r2SCAN+rVV10 run on CsRb2Ca2Cl7 in I4/mmm finished: energy above hull = 13 meV/atom, cohesive energy = 3.93 eV/atom, density = 2.74 g/cm³
r2SCAN meta-GGA run on ScCu4Si2 in P42/mnm finished: absorption of a small sphere in water (400 to 700 nm) = 19 μm²/μm³, absorption of a small sphere in water (700 to 1350 nm) = 5.6 μm²/μm³
r2SCAN meta-GGA run on CaRu2GeP in I4mm finished: states at the Fermi level per eV per atom of its element (Ca 3d) = 0.35, states at the Fermi level per eV per atom of its element (Ru 4d) = 0.73, states at the Fermi level per eV per atom of its element (Ge 4s) = 0.072, states at the Fermi level per eV per atom of its element (Ge 4p) = 0.22, states at the Fermi level per eV per atom of its element (P 3p) = 0.20
r2SCAN+rVV10 run on Sr3La3MgTe8 in R-3m finished: states at the Fermi level = 0.28 per eV per atom
r2SCAN meta-GGA run on Sc3S4 in C2/m finished: resistivity at 300 K = 33.0 μΩ cm
r2SCAN meta-GGA run on Ba2Au3Zn in Fmmm finished: states at the Fermi level = 0.67 per eV per atom
r2SCAN+rVV10 run on UO2At in Cmcm finished: formation energy = -2.73 eV per atom
r2SCAN+rVV10 with HSE06 band edges run on GeS in P21/m, F on S's site, in the growth that favours it most (remark: The perfect crystal gains by a distortion that a defect or a carrier set off in another calculation, so it is probably unstable at 0 K, and these numbers are for the undistorted form) finished: formation energy with Fermi level at valence band top (charge +1) = 0.84 eV, formation energy with Fermi level at valence band top (charge 0) = 1.28 eV, formation energy with Fermi level at valence band top (charge -1) = 1.49 eV, formation energy with Fermi level at valence band top (charge -2) = 2.19 eV, formation energy with Fermi level at valence band top (charge -3) = 3.01 eV
r2SCAN meta-GGA run on TbZn2Ga2 in I4/mmm finished: mean energy of a set of vacancies = 1.27 eV
r2SCAN meta-GGA run on Hf2MoGa in P4/mmm finished: interband ε2 (0.5 eV) = 50, interband ε2 (0.75 eV) = 37, interband ε2 (1 eV) = 20, interband ε2 (1.25 eV) = 18, interband ε2 (1.5 eV) = 19, interband ε2 (2 eV) = 17
r2SCAN meta-GGA run on SrNiRhSn2 in P4/nmm, Ni and Rh on each other's sites, charge: 0 finished: energy to exchange two nearby atoms = 0.45 eV
r2SCAN meta-GGA run on CdSn4S5 in I4 (remark: doubtful: this method may have relaxed the cell to another structure than the given one) finished: hole mass (harmonic mean over directions) = 0.655 m_e, elastic constant C11 = 68.86 GPa, elastic constant C12 = 13.69 GPa, elastic constant C13 = 3.82 GPa, elastic constant C33 = 66.82 GPa